First-principles data

| formula | space group | functional | centroid of the occupied Ge 4s PDOS (EF = 0) [eV] | germanium 4p occupation number per atom | sulfur 3p occupation number per atom | centroid of the occupied S 3p PDOS (EF = 0) [eV] |
|---|---|---|---|---|---|---|
| LaBa2GeS5 | Cmc21 | r²SCAN+rVV10 | -9.04 | 2.1 | 4.9 | -3.09 |